DFT results

Task: estimate the r2SCAN meta-GGA result for Co3Ni (Cmmm).
Answer: ħω_p 7.18 eV, root-mean-square Fermi velocity 5.05 ×10⁵ m/s, product of electrical resistivity ρ and carrier mean free path λ 6.66 ×10⁻¹⁶ Ω m², minimum plasma frequency 6.95 eV, ħω_p (max) 7.54 eV and figure of merit ρλ along the optimal transport axis 5.53 ×10⁻¹⁶ Ω m²

Task: estimate the r2SCAN meta-GGA result for Mg3V2Al18 (Fd-3m).
Answer: ħω_p 2.39 eV, root-mean-square Fermi velocity 3.02 ×10⁵ m/s and product of electrical resistivity ρ and carrier mean free path λ 29.0 ×10⁻¹⁶ Ω m²

Q: What does r2SCAN meta-GGA give for La4CNCl2 (P2/m)?
A: The ħω_p is 2.96 eV, the root-mean-square Fermi velocity is 4.86 ×10⁵ m/s, the product of electrical resistivity ρ and carrier mean free path λ is 29.6 ×10⁻¹⁶ Ω m², the minimum plasma frequency is 1.04 eV, the ħω_p (max) is 3.77 eV and the figure of merit ρλ along the optimal transport axis is 19.1 ×10⁻¹⁶ Ω m².

Task: estimate the r2SCAN meta-GGA result for Nb6Cr5Al (Immm).
Answer: ħω_p 4.02 eV, root-mean-square Fermi velocity 3.47 ×10⁵ m/s, product of electrical resistivity ρ and carrier mean free path λ 11.4 ×10⁻¹⁶ Ω m², minimum plasma frequency 3.73 eV, ħω_p (max) 4.48 eV and figure of merit ρλ along the optimal transport axis 9.45 ×10⁻¹⁶ Ω m²

Q: What does r²SCAN+rVV10 give for Ag3Br3Cl2 (Cm)?
A: The ħω_p is 0.42 eV, the root-mean-square Fermi velocity is 1.31 ×10⁵ m/s, the product of electrical resistivity ρ and carrier mean free path λ is 413 ×10⁻¹⁶ Ω m², the minimum plasma frequency is 0.15 eV, the ħω_p (max) is 0.67 eV and the figure of merit ρλ along the optimal transport axis is 175 ×10⁻¹⁶ Ω m².

Task: estimate the r2SCAN meta-GGA result for Ta2RuRh (I4/mmm).
Answer: ħω_p 6.66 eV, root-mean-square Fermi velocity 5.10 ×10⁵ m/s, product of electrical resistivity ρ and carrier mean free path λ 6.22 ×10⁻¹⁶ Ω m², minimum plasma frequency 5.96 eV, ħω_p (max) 6.98 eV and figure of merit ρλ along the optimal transport axis 5.83 ×10⁻¹⁶ Ω m²

Task: estimate the r2SCAN meta-GGA result for YAu8Al2 (C2/m).
Answer: ħω_p 4.99 eV, root-mean-square Fermi velocity 7.94 ×10⁵ m/s, product of electrical resistivity ρ and carrier mean free path λ 16.8 ×10⁻¹⁶ Ω m², minimum plasma frequency 3.77 eV, ħω_p (max) 6.13 eV and figure of merit ρλ along the optimal transport axis 11.8 ×10⁻¹⁶ Ω m²

Q: What does r2SCAN meta-GGA give for Ni3Cu (P63/mmc)?
A: The ħω_p is 5.66 eV, the root-mean-square Fermi velocity is 4.29 ×10⁵ m/s, the product of electrical resistivity ρ and carrier mean free path λ is 8.36 ×10⁻¹⁶ Ω m², the minimum plasma frequency is 5.20 eV, the ħω_p (max) is 5.88 eV and the figure of merit ρλ along the optimal transport axis is 7.63 ×10⁻¹⁶ Ω m².